Calculated properties

crystal; space group; theory; result
phase A (Mg7Si2O8(OH)6); -; r2SCAN meta-GGA; "cell volume V 508.7 Å³; number of formula units Z 2; volume per atom 8.770 Å³"
stannite Cu2HgSnSe4; -; optPBE-vdW; "volume of the unit cell 417.2 Å³; number of formula units Z 2; volume per atom 26.08 Å³"
La2RuAg; P21/m, #11; r2SCAN meta-GGA; cell volume (8 atoms) 212.3 Å³
Al3AsSb2; P3m1, #156; r²SCAN+D3(BJ)-ATM; unit cell volume (Z = 2) 322.6 Å³
HfMn; Fd-3m; r2SCAN meta-GGA; "volume of the unit cell 1686 Å³; number of atoms in the cell 96"
ScPd2Ga; Fm-3m, #225; r2SCAN meta-GGA; "unit-cell volume 254.4 Å³; number of formula units Z 4"
perovskite SrIrO3; Pnma; r2SCAN meta-GGA; volume of the conventional unit cell (20 atoms) 246.0 Å³
zirconium titanate (ZrTiO4); P21/c, #14; rigid-ion Morse (force field); "unit-cell volume 139.2 Å³; number of atoms in the cell 12"
K2LaBiSe4; P2/m, #10; r2SCAN meta-GGA; unit cell volume (Z = 1) 252.1 Å³
Cu3AgAl4O8; R-3m, #166; HSE06 hybrid DFT; "volume of the conventional unit cell (hexagonal axes, Z = 3) 490.8 Å³; volume per atom 10.22 Å³"
VFe7B4; Cmm2, #35; PET-OMat-S (machine-learned potential); "volume of the unit cell 219.6 Å³; number of atoms in the cell 24"
Nb4VCu5; P4/mmm; GAM; "unit cell volume (Z = 1) 149.1 Å³; volume per atom 14.91 Å³"
Ca4Bi2O9; R-3c, #167; r2SCAN meta-GGA; "cell volume (hexagonal axes) 1392 Å³; number of atoms in the cell 90"
BiSb3Se6; R3m, #160; PBE+D3(BJ); "cell volume V (hexagonal axes) 801.2 Å³; number of formula units Z 3"
Ta2Si4C5; R-3m, #166; rVV10; unit cell volume (hexagonal axes, Z = 3) 381.3 Å³
InAl2NAs2; P3m1, #156; PET-OMat-S (machine-learned potential); "unit cell volume 246.1 Å³; number of atoms in the cell 12"